Calculated properties

crystal & space group & functional & remark & result \\
\hline
WSrO2Se & P4/mmm, tetragonal & LDA & - & conventional cell volume (Z = 1) 81.09 Å³ \\
Hg2SnSiSb4 & I-4 & PBEsol & - & volume of the conventional unit cell 512.2 Å³; number of formula units Z 2 \\
Be2Si2P3As & C2, monoclinic & PBEsol & - & volume of the unit cell 273.9 Å³; number of formula units Z 2 \\
TeSe2 & R-3m & rev-vdW-DF2 & - & unit cell volume (hexagonal axes, 9 atoms) 250.8 Å³; volume per atom 27.87 Å³ \\
MnNbC & P-62m, hexagonal & PBEsol & - & cell volume V 92.21 Å³; number of atoms in the cell 9; volume per atom 10.25 Å³ \\
Mo2NiO7 & C2, monoclinic & r2SCAN+U+rVV10 & - & volume of the conventional unit cell (Z = 2) 255.6 Å³; volume per atom 12.78 Å³ \\
PtUB4 & Cmmm, orthorhombic & r2SCAN & - & cell volume (Z = 4) 255.8 Å³ \\
SnMg2GeN4 & Pmn21, orthorhombic & SCAN+rVV10 & - & unit-cell volume 202.4 Å³; number of formula units Z 2; volume per atom 12.65 Å³ \\
SnTa4As5 & C2/m, monoclinic & r2SCAN+rVV10 & - & volume of the conventional unit cell 3022 Å³; number of formula units Z 16 \\
GaTlO2 & Cmce, orthorhombic & r2SCAN & - & unit-cell volume 569.9 Å³; number of formula units Z 8 \\
FeAs & P63/mmc & MACE-MPA-0 (machine-learned potential) & not the ground state & volume of the conventional unit cell 57.05 Å³; number of formula units Z 2 \\
ZnS & P42/mnm & HSE06 & - & unit cell volume 167.5 Å³; number of formula units Z 4; volume per atom 20.94 Å³ \\
CdAlSbTe & Cm & HSE06 & - & cell volume V 255.8 Å³; number of formula units Z 2; volume per atom 31.97 Å³ \\
rock-salt SiC & Fm-3m & PET-MAD-S 1.6 (machine-learned potential) & - & unit-cell volume (Z = 4) 65.65 Å³ \\
V2CuCaO7 & P21/c, monoclinic & r2SCAN+U & - & cell volume (44 atoms) 586.5 Å³ \\
In4Ti5 & I4/mmm, tetragonal & PET-OMat-S (machine-learned potential) & - & unit cell volume (Z = 2) 348.7 Å³ \\
OsTiLaO6 & C2/m, monoclinic & r2SCAN & - & cell volume V 465.8 Å³; number of atoms in the cell 36 \\
La8Ge5Bi & I-4, tetragonal & r2SCAN & - & unit cell volume (Z = 2) 852.0 Å³ \\
Ta2ScY5O14 & C2/m, monoclinic & PBEsol & - & unit cell volume (44 atoms) 556.6 Å³; volume per atom 12.65 Å³ \\
Sn2GeSiO8 & Pmmm & SevenNet-0 (machine-learned potential) & - & volume of the conventional unit cell (12 atoms) 129.5 Å³ \\
BiSnCu & P63mc, hexagonal & LAK & doubtful: it relaxed to a cell whose proportions differ from the given one's by over 8% & volume of the unit cell (6 atoms) 175.2 Å³; volume per atom 29.21 Å³ \\
AlZr2HfC4 & Pmmm, orthorhombic & PET-OMAD-S (machine-learned potential) & - & unit cell volume (8 atoms) 96.19 Å³ \\
ordered Sn0.125Si0.1875Ge0.6875 & Pm, monoclinic & SevenNet-l3i5 (machine-learned potential) & - & cell volume 392.1 Å³; number of atoms in the cell 16 \\
Cu3SiO4 & I-42m, tetragonal & r2SCAN+U & - & volume of the conventional unit cell 177.1 Å³; number of formula units Z 2 \\